Calculated properties

At the r2SCAN+rVV10 level, P63/mmc Ti3Al(0001) on P-4m2 InGaP2(100) [zincblende (110)] (remark: this method failed a lab check: work of separation) shows a work of separation of 2.63 J/m².
At the r2SCAN+rVV10 level, tetragonal CuAl2 (110) deposited on rhombohedral Sb2Te3 (0001) (remark: this method failed a lab check: work of separation) shows a work of separation of 0.57 J/m².
According to r2SCAN+rVV10, thortveitite-type In2Si2O7 (110) deposited on hexagonal BN (0001) has a work of separation of 0.33 J/m², a shortest distance across of 2.95 Å and an interface dipole of 0.26 eV.
According to r2SCAN+rVV10, tetragonal Sn (100) deposited on rhombohedral Ti8C5 (01-12) has a work of separation of 2.46 J/m², a shortest distance across of 2.35 Å and a contact potential of 0.332 eV.
At the r2SCAN+rVV10 level, zircon-type HfSiO4 (100) deposited on orthorhombic Au2O3 (100) shows a work of separation of 0.63 J/m², a shortest distance across of 1.94 Å and an interface dipole of -0.35 eV.
According to r2SCAN+rVV10, tetragonal MoO2 (101) deposited on tetragonal MgF2 (110) (remark: this method failed a lab check: work of separation) has a work of separation of 1.08 J/m².
At the r2SCAN+rVV10 level, Pbam Y4C5(100) on Ibam SiSe2(110) (remark: this method failed a lab check: work of separation) shows a work of separation of 1.06 J/m².
At the r2SCAN+rVV10 level, cubic GaAs (110) deposited on hexagonal InN (11-20) shows a work of separation of 1.12 J/m², a shortest distance across of 1.90 Å and an interface dipole of -0.02 eV.